H as an interstitial at the interface of Pt(110) on β-Ga2O3(100), 1.89×10¹⁴ per cm² | r2SCAN (remark: the contact is strongly strained; a lone dopant may differ; an idealized interface; this method failed its lab check on Si and Ge) | energy of an interstitial impurity in the bulk-like region of β-phase Ga₂O₃ with respect to the main interface site 1.40 eV | energy difference, interfacial interstitial minus principal interface site 0.00 eV | energy of an interstitial in bulk Pt relative to the main interface site 0.96 eV | energy on the substitutional site in the interior of Pt relative to the main interface site 0.90 eV
O_As or O_P at the In₀.₅Ga₀.₅P/GaAs(001) interface, 1.56×10¹⁴/cm² | r2SCAN | relative energy (As site in bulk-like GaAs vs. main interface site) 0.57 eV | energy at the As site in the seventh atomic layer of GaAs relative to the main interface site 0.57 eV | energy relative to the main interface site (As site, third atomic layer of GaAs) 0.53 eV | energy with respect to the main interfacial site when replacing arsenic in the first atomic layer of GaAs 0.23 eV | energy at the P site in the second atomic layer of In₀.₅Ga₀.₅P relative to the main interface site 0.00 eV | relative energy (P site in bulk-like In₀.₅Ga₀.₅P vs. main interface site) 0.01 eV
Bi_As at the In₀.₅Al₀.₅As/In₀.₅Ga₀.₅As(001) interface, 1.44×10¹⁴/cm² | HSE06 | relative energy (As site in bulk-like In₀.₅Ga₀.₅As vs. main interface site) 0.00 eV | energy relative to the main interface site (As site, third atomic layer of In₀.₅Ga₀.₅As) 0.00 eV | energy with respect to the main interfacial site when replacing arsenic in the first atomic layer of In₀.₅Ga₀.₅As 0.08 eV | relative energy (As site in bulk-like In₀.₅Al₀.₅As vs. main interface site) 0.16 eV
Cl as an interstitial at the interface of Al0.25Ga0.75As on GaAs(001), 1.56×10¹⁴ per cm² | r2SCAN | relative energy of an interstitial in the bulk of GaAs (main interface site as zero) 0.25 eV | energy difference, interfacial interstitial minus principal interface site 0.00 eV | relative energy of an interstitial in the bulk of Al₀.₂₅Ga₀.₇₅As (main interface site as zero) 0.04 eV
Ga in place of Si at the interface of CoSi2(110) on Si(110), 1.59×10¹⁴ per cm² | r2SCAN (remark: the contact is strongly strained; an idealized interface; this method failed its lab check) | energy on the substitutional site in the interior of Si relative to the main interface site 0.68 eV | relative energy when substituting for Si in the 5th Si atomic layer (main interface site = 0) 0.57 eV | relative energy (Si site in the 3rd Si atomic layer vs. main interface site) 0.39 eV | dopant energy on the Si lattice site in the second Si atomic layer from the interface, relative to the primary interface site 0.19 eV | energy of the substitutional solute in the first atomic layer on the Si side, relative to the primary interface site 0.00 eV | relative energy (Si site in bulk-like CoSi₂ vs. main interface site) 0.61 eV
In₀.₂₅Ga₀.₇₅As on GaAs(001) with Cu incorporated interstitially at the interface, 1.56×10¹⁴/cm² | r2SCAN | relative energy of an interstitial in the bulk of GaAs (main interface site as zero) 0.13 eV | energy difference, interfacial interstitial minus principal interface site 0.00 eV | relative energy of an interstitial in the bulk of In₀.₂₅Ga₀.₇₅As (main interface site as zero) -0.11 eV
Zr substituting for Mo at the MoSi₂(001)/Si(110) interface, 1.59×10¹⁴/cm² | HSE06 (remark: the contact is strongly strained; an idealized interface; the same calculation in r2SCAN failed its lab check) | energy at the Mo site in the second atomic layer of MoSi₂ relative to the main interface site 0.00 eV | relative energy (Mo site in bulk-like MoSi₂ vs. main interface site) 2.04 eV
Mg in place of Ga at the interface of Pd(001) on GaN(0001), 1.42×10¹⁴ per cm² | HSE06 (remark: a lone dopant may differ; an idealized interface; the same calculation in r2SCAN failed its lab check on Si and Ge) | relative energy (Ga site in bulk-like GaN vs. main interface site) 1.12 eV | energy relative to the main interface site (Ga site, third atomic layer of GaN) 0.14 eV | energy with respect to the main interfacial site when replacing gallium in the first atomic layer of GaN 0.00 eV